DFT results

formula	space group	system	theory	remark	result
RbK2InCl4	P2/m	-	r2SCAN+rVV10	-	electron density of states mass 0.74 m_e; effective density of conduction states at 300 K 1.6e+19 per cm³; distance to the next conduction band 0.73 eV; hole mass 6.5 m_e; hole density of states mass 9.5 m_e; effective density of valence states at 300 K 7.4e+20 per cm³
tetragonal GaRh$_{4}$Ti$_{5}$	#123	-	r2SCAN	-	interband ε2 (0.5 eV) 83; interband ε2 (0.75 eV) 50; interband ε2 (1 eV) 30; interband ε2 (1.25 eV) 22; interband ε2 (1.5 eV) 18; interband ε2 (2 eV) 16
orthorhombic In$_{3}$Hf$_{2}$Sc$_{3}$	#71	-	r2SCAN	-	formation energy -0.35 eV per atom
cubic NbCsN$_{2}$	#227	-	r2SCAN	-	shear modulus 33.7 GPa; Young's modulus 91.2 GPa; Poisson ratio 0.35; density 4.79 g/cm³; hydrostatic bulk modulus 104 GPa; universal anisotropy index 0.73
tetragonal Bi$_{7}$PbO$_{8}$Cl$_{8}$	#99	-	HSE06+D3	-	volume 18.0 Å³ per atom
monoclinic In$_{2}$O$_{3}$	#12	-	PBEsol	doubtful	static dielectric constant 23.4
hexagonal CuPt$_{3}$Y$_{2}$	#194	(10$\bar{1}$0) face, 4.7 Å thick film	HSE06	-	work function 3.55 eV
tetragonal chalcocite (Cu$_{2}$S)	-	zinc substituting for copper (Zn$_\text{Cu}$)	HSE06	-	transition level above valence band (+1/0) 1.72 eV; transition level below conduction band (+1/0) 0.02 eV
orthorhombic ZrGaCuSe$_{3}$	#63	-	HSE06	-	theoretical band gap 0.93 eV
MgRuGa	Pmmm	-	PBEsol	-	lowest optical phonon at the zone centre (negative if imaginary) 143.6 cm⁻¹
monoclinic Mn$_{7}$F$_{16}$	#12	-	r2SCAN	-	theoretical band gap 0.00 eV
triclinic Cs$_{2}$GeP$_{4}$O$_{13}$	#2	-	HSE06	-	electronic permittivity 2.44; refractive index 1.56; birefringence 0.024; reflectance below the gap 0.048; electronic polarisability 23.9 Å³ per formula unit